## Pm-3m CuAu3(100) on I4/mmm Ba4As2O(001)
r2SCAN+rVV10 with HSE06 band edges results
remark: this method failed a lab check: a barrier's change between two metals on one substrate
electron barrier: 0.672 eV
hole barrier: 0.461 eV

## cubic V3Ga2N in P4_132, no. 213, element: N, hole: whole
r2SCAN, with a whole hole results
first inflection of the N K edge with a whole hole: 397.7 eV
first peak of the N K edge with a whole hole: 399.7 eV
cross-section at the first peak of the N K edge with a whole hole: 2.215 Mb
tallest peak of the N K edge with a whole hole: 399.7 eV

## rhombohedral Sr3Ag2 in R-3, no. 148, (0001) surface, a half-occupied layer of Sr termination above 3 Sr
r²SCAN results
work function: 2.62 eV

## trigonal Sr4Ni3O9 in P321, no. 150
r²SCAN results
remark: the magnetic order is undecided
largest atomic moment: 1.62 μB
magnetisation: 0.04 T
lead of parallel spins over the best other order: 0.0 meV per magnetic atom

## monoclinic hafnium oxide in C2/m, no. 12, (001) surface, 8.1 Å thick layer
HSE results
computed band gap: 5.96 eV
observed: HfO2 (phase not stated): band gap = 6.0 eV (gate dielectric)

## a-Ge30Sb9Se31.7Te29.3
a learned potential results
density: 4.945 g/cm³
number density: 31.298 atoms/nm³
mean coordination: 2.773

## triclinic C21H23NO5S in P1, no. 1
r2SCAN+rVV10 results
electron density of states mass: 8.2 m_e
effective density of conduction states at 300 K: 5.9e+20 per cm³
distance to the next conduction band: 0.83 eV
hole mass: 10 m_e
hole density of states mass: 12 m_e
effective density of valence states at 300 K: 1e+21 per cm³

## trigonal Bi4As2Se3 in P-3m1, no. 164
PBEsol+D3(BJ) results
formation energy: -0.21 eV/atom

## Ir3Si7 in Im-3m, 193Ir Mössbauer spectrum
r²SCAN results
isomer shift against Ir metal (Ir): 0.57 mm/s

## rhombohedral Zr5C3N2 in R-3m, no. 166, (10-11) surface, a half-occupied layer of Zr termination above N, Zr and C
r²SCAN results
surface energy: 3.02 J/m2

## monoclinic Ca2ZnAl6 in C2/m, no. 12
GGA-PBEsol results
lowest optical phonon at the zone centre (negative if imaginary): 91.38 cm⁻¹
electron-phonon coupling constant λ: 0.369
electrons' mean free path at 300 K: 9.244 nm

## tetragonal Ba3HfTa4O15 in P4/mbm, no. 127
r²SCAN results
volume: 14.0 Å³/atom

## orthorhombic Ti5Ru6Al in Immm, no. 71, (001) surface
r²SCAN results
surface energy: 2.72 J/m2

## cubic HfRuZn4 in F-43m, no. 216
r²SCAN results
bulk modulus: 161 GPa

## AgHgBr3 in Cmc21
r2SCAN+rVV10 results
energy above hull: 31 meV/atom
cohesive energy: 2.14 eV/atom
density: 6.25 g/cm³
formation energy with spin-orbit coupling: -0.465 eV/atom

## tetragonal V2WAl in P4/mmm, no. 123
r²SCAN results
absorption of a small sphere in water (400 to 700 nm): 9.6 μm²/μm³
absorption of a small sphere in water (700 to 1350 nm): 4.1 μm²/μm³

## orthorhombic C10H8CdCl2N2 in Pban, no. 50
HSE results
computed least direct gap: 4.24 eV
computed band gap with spin-orbit coupling: 3.93 eV

## monoclinic NaLiZrSe3 in C2/m, no. 12, biaxially strained by -0.8% in the (001) plane
PET-MAD-S 1.6 (machine-learned potential) results
energy relative to the unstrained cell: 0.792 meV/atom
mean in-plane stress, positive in tension: -0.714 GPa

## monoclinic KNpVO6 in C2, no. 5
r²SCAN results
sizes of spin moments (with spin-orbit coupling, Np): 0.74 μB
net spin moment (with spin-orbit coupling): 0.93 μB per formula unit

## trigonal Ba2CaO3 in P-3m1, no. 164, Zn interstitial defect
a hydrogen-like model (on r2SCAN's band mass) results
remark: a hydrogen-like estimate
defect's donor level, below the conduction-band bottom: 0.01 eV
defect's deepest level, from the nearer band edge: 0.02 eV

## trigonal Sr2PtH2I2 in P-3m1, no. 164
r2SCAN+rVV10 results
magnetic moment: 0.00 μB/atom

## orthorhombic BaNb2O4 in Pbcm, no. 57
r²SCAN results
magnetic moment: 0.00 μB/atom

## tetragonal RuNi2Pt2Pd in P4/mmm, no. 123, biaxially strained by -1% in the (001) plane
r²SCAN results
computed band gap: 0.00 eV

## orthorhombic Zr3Pd2Zn4 in Cccm, no. 66
r²SCAN results
absorption of a small sphere in water (400 to 700 nm): 14 μm²/μm³
absorption of a small sphere in water (700 to 1350 nm): 3.6 μm²/μm³

## rhombohedral Na4SrSi3O9 in R32, no. 155
HSE results
computed least direct gap: 6.06 eV
computed band gap with spin-orbit coupling: 6.05 eV

## monoclinic Mg8NiCu2 in C2/m, no. 12
r²SCAN results
interband ε2 (3 eV): 6.7
interband ε2 (5 eV): 1.9

## tetragonal Sc2Zr2SbAs in I4mm, no. 107
r²SCAN results
states at the Fermi level per eV per atom of its element (Sc 3d): 1.31
states at the Fermi level per eV per atom of its element (Zr 4d): 1.07
states at the Fermi level per eV per atom of its element (Sb 5s): 0.013
states at the Fermi level per eV per atom of its element (Sb 5p): 0.086
states at the Fermi level per eV per atom of its element (As 4s): 0.013
states at the Fermi level per eV per atom of its element (As 4p): 0.096

## hexagonal YHf in P-6m2, no. 187
r²SCAN results
absorption of a small sphere in water (400 to 700 nm): 14 μm²/μm³
absorption of a small sphere in water (700 to 1350 nm): 5.5 μm²/μm³

## Ba2WS5 in I4mm
r2SCAN+rVV10 results
rms displacement at 298 K (Ba, c): 0.108 Å
rms displacement at 298 K (Ba, perpendicular to c): 0.125 Å
rms displacement at 298 K (W, c): 0.087 Å
rms displacement at 298 K (W, perpendicular to c): 0.105 Å
rms displacement at 298 K (S, c): 0.127 Å
rms displacement at 298 K (S, perpendicular to c): 0.112 Å

## cubic Mg2Zn11 in Pm-3, no. 200
r²SCAN results
interband ε2 (0.5 eV): 110
interband ε2 (0.75 eV): 88
interband ε2 (1 eV): 62
interband ε2 (1.25 eV): 52
interband ε2 (1.5 eV): 54
interband ε2 (2 eV): 53

## trigonal ZrVNb2N4 in P3m1, no. 156, at the lattice parameters of ZrTaNb2N4
rVV10 results
density of states within about 0.2 eV of the Fermi level: 0.318 states/eV per atom

## triclinic C11H16N2O6Zn in P1, no. 1, valence-band holes
HSE06+SOC results
Seebeck coefficient at 300 K (doping 1e+18 per cm³): 687 μV/K
Seebeck coefficient at 300 K (doping 1e+19 per cm³): 488 μV/K
Seebeck coefficient at 300 K (doping 1e+20 per cm³): 293 μV/K
Seebeck coefficient at 300 K (doping 1e+21 per cm³): 105 μV/K